Simulation summary

Calculations on RbK6NaO (P1) with HSE06 yield a computed electronic band gap of 0.0 eV. With r2SCAN+rVV10, we obtain for R-3m RbHoSe2(10-14)/I-42d CuBSe2(101) a work of separation (WoS) of 0.724 J/m^2, a shortest film–substrate distance of 2.34 angstrom and an interfacial dipole of -1.30 eV. With r2SCAN+U, we obtain for RbFeSe2O8 (P321) a hole effective density of states (Nv) at 300 K of 2.5e+20 per cm³, a VB1–VB2 splitting in the spin channel of the VBM of 0.00 eV and an absolute energy difference between the majority- and minority-spin VBMs of 0.03 eV. Calculations on NbCaB4 (P6/mmm) with r2SCAN yield a bulk modulus of 193 GPa.